Computed values

r²SCAN+rVV10 run on KHo₂CuSe₄ (Cmcm) finished: elastic constant (C44) = 21.4 GPa, elastic constant (C55) = 29.1 GPa, elastic constant (C66) = 44.1 GPa
r²SCAN+rVV10 run on (1 1 0)-oriented Li₂RhBi surface (F4̄3m) finished: surface energy = 0.9 J/m2
r²SCAN+rVV10 with HSE06 band edges run on rhombohedral copper aluminum oxide (011̄2) with a cubic TbHg(100) overlayer (remark: this method failed a lab check: a barrier's change between two metals on one substrate; 4f levels left out) finished: electron barrier = 0.98 eV, hole barrier = 2.51 eV
DFT-r2SCAN run on LiMg(SO4)F (P-1) finished: energy above hull = 2 meV/atom, cohesive energy = 4.72 eV/atom, density = 2.78 g/cm³
HSE06+SOC run on CsPt₂Se₃ (R3̄m) finished: undoped carriers of each sign (900 K) = 1.4e+16 per cm³
r²SCAN+rVV10 run on Cs₃Tl₂NpSe₆ (C2/m) finished: mean Bader charge (Cs) = 0.77 e, mean Bader charge (Tl) = 0.75 e, mean Bader charge (Np) = 1.92 e, mean Bader charge (Se) = -0.96 e
r²SCAN+SOC run on Zr₂TiAl₃ (P6₃/mmc) finished: magnetic anisotropy constant = 0.059 MJ/m³, magnetic anisotropy energy = 0.041 meV per magnetic atom, spin magnetisation = 0.09 T
DFT-HSE06 run on double perovskite Ba₂MgReO₆ finished: calculated band gap = 1.2 eV
r²SCAN with HSE06 band edges run on ScAl₃C₃ (P6₃/mmc), C vacancy (V(C)), site 4f at 1/3 2/3 0.09, in the growth that favours it most (remark: further charges may be stable) finished: formation energy with Fermi level at valence band top (charge +2) = 0.00 eV, formation energy with Fermi level at valence band top (charge +1) = 0.74 eV, formation energy with Fermi level at valence band top (charge 0) = 1.48 eV
DFT-HSE06 run on IrNi5 (Cmmm), -2.25% biaxial strain in the (010) plane (remark: doubtful: the cell isn't fully relaxed) finished: density of states within about 0.2 eV of the Fermi level = 0.248 states/eV per atom, spin polarisation near the Fermi level = -3.55 %, largest spin moment on one atom = 1.033 μB, energy relative to the unstrained cell = 8.652 meV/atom, mean in-plane stress, positive in tension = -4.573 GPa
DFT-r2SCAN run on BeZnSi₂Sb₄ (I4̄) finished: density = 4.933 g/cm³, mean distance to the nearest neighbour = 2.518 Å, lattice constant a = 5.933 Å, lattice constant c = 11.81 Å, mean distance from the Sb site to its 4 nearest neighbours = 2.566 Å
r²SCAN with HSE06 band edges run on AgO4VZn (I-4, no. 82), Nd-for-Ag substitution, atomic chemical potentials pinned by the products of host decomposition (remark: further charges may be stable) finished: formation energy with Fermi level in mid gap = 3.00 eV